C16H4F6P2Se2 (P-1) by HSE12 → calculated band gap 2.34 eV
Co2Pt5Ni3 (C2/m) by r²SCAN → calculated band gap 0.00 eV